First-principles data

According to r²SCAN+rVV10, rhombohedral Na2ZrI6 (#148) has a magnetic moment of 0.00 μB per formula unit.
According to PBEsol+U, BaFe2P2Cl2 (C2/m) (remark: another spin order may be lower) has a magnetic moment of 4.81 μB per formula unit.
At the DFT-HSE06 level, cubic Ni3AuC (#221) shows a magnetic moment of 1.02 μB per formula unit.
According to DFT-PBEsol, FeCo2Ni (R-3m) (remark: another spin order may be lower) has a magnetic moment of 6.53 μB per formula unit.
At the DFT-r2SCAN level, LaPdGe (P63/mmc) shows a magnetic moment of 0.00 μB per formula unit.
At the r²SCAN+rVV10 level, tetragonal Ba3InSe4Cl (#140) shows a magnetic moment of 0.00 μB per formula unit.
According to DFT-PBE, hexagonal NiPt (#187) has a magnetic moment of 1.02 μB per formula unit.
According to r²SCAN+U, trigonal ZnNiF6 (#149) has a magnetic moment of 0.00 μB per formula unit.
According to r²SCAN+rVV10, hexagonal FrMnBr3 (#194) (remark: not the ground state) has a magnetic moment of 5.0 μB per formula unit.
According to DFT-PBEsol, orthorhombic MnPtSe2 (#51) (remark: another spin order may be lower) has a magnetic moment of 3.22 μB per formula unit.
At the LDA (VWN) level, L10 PtFe (#123) shows a magnetic moment of 3.23 μB per formula unit.
According to DFT-r2SCAN, monoclinic Li2BiInS4 (#13) has a magnetic moment of 0.00 μB per formula unit.
At the rev-vdW-DF2 level, tetragonal TaMoN (#129) shows a magnetic moment of 0.00 μB per formula unit.
At the r²SCAN+rVV10 level, Rb3Se5 (P1) shows a magnetic moment of 0.00 μB per formula unit.
At the r²SCAN+rVV10 level, SnGe7Te8 (Fm-3m) shows a magnetic moment of 0.00 μB per formula unit.
According to DFT-r2SCAN, tetragonal TaNb4W4 (#139) has a magnetic moment of 0.00 μB per formula unit.
According to DFT-PBEsol, trigonal Cs2CaMnBr6 (#164) (remark: other calculations of this phase find no net moment) has a magnetic moment of 5.0 μB per formula unit.
According to DFT-r2SCAN, cubic Y4ScRh6Ge6 (#229) has a magnetic moment of 0.00 μB per formula unit.
According to r²SCAN+rVV10, tetragonal Hf3TeSe (#107) has a magnetic moment of 0.00 μB per formula unit.
At the r²SCAN+rVV10 level, monoclinic SrCd2TeO6 (#7) shows a magnetic moment of 0.00 μB per formula unit.
At the DFT-PBEsol level, tetragonal VBO4 (#82) shows a magnetic moment of 0.00 μB per formula unit.
At the DFT-r2SCAN level, orthorhombic ReRh2Pt (#51) shows a magnetic moment of 0.00 μB per formula unit.
At the DFT-r2SCAN level, tetragonal Cd2AsCl (#115) shows a magnetic moment of 0.00 μB per formula unit.
According to r²SCAN+rVV10, Li4NbO2F3 (P63/mmc) has a magnetic moment of 0.00 μB per formula unit.
According to r²SCAN+rVV10, hexagonal Ca3O2(OH)2 (#186) has a magnetic moment of 0.00 μB per formula unit.
According to DFT-r2SCAN, monoclinic La4O4(SO4)S (#5) has a magnetic moment of 0.00 μB per formula unit.
At the r²SCAN+rVV10 level, LuY5ZrN6F2 (R3m) shows a magnetic moment of 0.00 μB per formula unit.
At the r²SCAN+rVV10 level, tetragonal BaSr2Cl6 (#139) shows a magnetic moment of 0.00 μB per formula unit.
According to DFT-r2SCAN, orthorhombic CaZnO2 (#62) has a magnetic moment of 0.00 μB per formula unit.
At the DFT-r2SCAN level, Al4Rh2O9 (P-3c1) shows a magnetic moment of 0.00 μB per formula unit.
At the r²SCAN+rVV10 level, rhombohedral Pb2TeSe (#166) shows a magnetic moment of 0.00 μB per formula unit.
According to DFT (LDA), hexagonal V2CrB6 (#191) has a magnetic moment of 0.00 μB per formula unit.